Crystal & Space group & System & Functional & Remark & Result \\
\hline
Co$_{5}$CrO$_{12}$ & P-1, #2 & - & r²SCAN+U+rVV10 & - & largest spin moment within a sphere 1.64 μB \\
Bi13O20 & I23 & (110) surface, ending in half a plane of Bi over 3 O, from the bulk band edges & r2SCAN meta-GGA & - & surface ionization energy 5.0 eV \\
C$_{6}$H$_{4}$CdN$_{4}$S$_{2}$ & P2$_{1}$/m, #11 & - & r²SCAN+rVV10 & - & field gradient Vzz (Cd) 6.03 ×10²¹ V/m²; field gradient's asymmetry (Cd) 0.74; field gradient Vzz (S) 20.7 ×10²¹ V/m²; field gradient's asymmetry (S) 0.23; quadrupole coupling size (S) 34.8 MHz; highest NQR line (S) 17.6 MHz \\
LiO$_{2}$ & Cccm, #66 & - & HSE06 hybrid DFT & - & energy of formation -0.9 eV/atom \\
BaCu2O2 & I41/amd & - & r2SCAN meta-GGA & - & energy above hull 0.0 meV/atom; cohesive energy 4.60 eV/atom; density 5.98 g/cm³ \\
Y$_{3}$Ru$_{2}$Pt & P4/mmm, #123 & - & PET-OMat-S (machine-learned potential) & - & lowest optical phonon at the zone centre (negative if imaginary) 61.79 cm⁻¹ \\
Ba$_{2}$ZrSe$_{2}$S$_{2}$ & I4/mmm, #139 & - & r²SCAN + SOC & - & valence split off energy 0.36 eV; valence spin splitting 0.00 meV; valence spin splitting coefficient α 0.00 eV Å; conduction spin splitting 0.00 meV; conduction spin splitting coefficient α 0.00 eV Å \\
HfAlC$_{2}$ & P4/mmm, #123 & - & BEEF-vdW & - & lowest optical phonon at the zone centre (negative if imaginary) 168.8 cm⁻¹ \\
ThOS & P4/nmm, #129 & - & r²SCAN0 & - & energy of formation -3.5 eV/atom \\
Pm-3m LaCd(100) on Pnma SrRuO3(010) & - & - & r²SCAN+rVV10 & - & work of separation 5.64 J/m²; shortest distance across 2.33 Å; contact potential -1.95 eV \\
A15 Nb$_{3}$Bi & - & - & r2SCAN meta-GGA & - & width of the hyperbolic range of photon energy 0.00 eV; chroma C* 4; lightness L* 81; redness a* -2; yellowness b* 3; least plasma energy over polarisations 2.21 eV \\
Mg$_{4}$Zn$_{5}$V$_{6}$O$_{24}$ & I-4, #82 & - & HSE06 hybrid DFT & - & volume 11 Å³/atom \\
K$_{2}$NaTlF$_{6}$ & Fm-3m, #225 & - & r2SCAN meta-GGA & has imaginary modes; without LO-TO splitting & top optical phonon 511 cm-1 \\
C$_{10}$H$_{8}$Hg$_{2}$N$_{6}$S$_{4}$ & C2/c, #15 & - & HSE06 hybrid DFT & - & calculated layer band gap 4.15 eV \\
ThNBr & P4/nmm, #129 & O-for-Br substitution, at the allowed chemical potentials that minimize its formation energy & r²SCAN+rVV10 with HSE06 band edges & - & formation energy with Fermi level at valence band top (charge +1) 2.01 eV; formation energy with Fermi level at valence band top (charge -1) 4.14 eV \\
Rb$_{3}$K$_{4}$LiI$_{8}$ & R-3m, #166 & - & r²SCAN+rVV10 & - & quadrupole coupling size (Li) 0.0068 MHz; highest NQR line (Li) 0.0034 MHz \\
PdAl$_{2}$ & Fm-3m, #225 & - & DFT-LDA & - & volume 17 Å³/atom \\
LaAsTe & Pnma, #62 & - & r²SCAN + SOC & The undoped crystal's own electrons and holes change the coefficient by 10 μV/K or more up to 10¹⁸ per cm³ at 300 K, up to 10¹⁹ at 600 K and up to 10²⁰ at 900 K, and the second set's often at heavier doping and lower temperature too. Those values hang on the gap, and on giving electrons and holes the same relaxation time. r2SCAN usually makes a gap too narrow. HSE06 gives these bands a gap of 0.39 eV & undoped conductivity over relaxation time (300 K) 0.043 ×10¹⁸ per Ω m s; undoped conductivity over relaxation time (600 K) 0.79 ×10¹⁸ per Ω m s; undoped conductivity over relaxation time (900 K) 2.6 ×10¹⁸ per Ω m s \\
CO2 & Pa-3 & - & r2SCAN meta-GGA & - & net moment 0.0 μB/atom \\
α-Mn2V2O7 & P-1 & - & r²SCAN+U & - & elastic constant (C44) 30.4 GPa; elastic constant (C55) 34.6 GPa; elastic constant (C66) 30.9 GPa; elastic constant (C14) -3.0 GPa; elastic constant (C15) -1.2 GPa; elastic constant (C16) -1.8 GPa \\
stillwellite-type BaBPO$_{5}$ & - & hole carriers & r²SCAN + SOC & - & Seebeck coefficient at 300 K (doping 1e+18 per cm³) 616 μV/K; Seebeck coefficient at 300 K (doping 1e+19 per cm³) 418 μV/K; Seebeck coefficient at 300 K (doping 1e+20 per cm³) 231 μV/K; Seebeck coefficient at 300 K (doping 1e+21 per cm³) 81 μV/K \\
interstitial F at the ScSi(010)/Si(001) interface & - & 2D concentration of 1.69×10¹⁴ atoms per cm² & HSE06 hybrid DFT & the Fermi level reaches a band edge; an idealized interface; the same calculation in r2SCAN failed its lab check & shift of the electron barrier (doped less clean) 0.01 eV \\
CrGa$_{4}$Ge & I4/m, #87 & - & r2SCAN meta-GGA & - & energy of formation 0.1 eV/atom \\
Y$_{2}$MnIr$_{2}$ & Immm, #71 & - & r2SCAN meta-GGA & - & net moment 0.0 μB/atom \\